formula  symmetry  theory  result
Au  Fm-3m  DFT-PBE  unit cell volume (4 atoms) 71.76 Å³
W3GaC2  P63/mmc  DFT-r2SCAN  unit cell volume 148.7 Å³; number of atoms in the cell 12; volume per atom 12.39 Å³
Cr2(SO4)3  R-3  SCAN  unit cell volume (hexagonal axes) 1255 Å³; number of formula units Z 6
Sr2YN2Cl  R-3m  DFT-r2SCAN  unit cell volume (hexagonal axes, 18 atoms) 350.3 Å³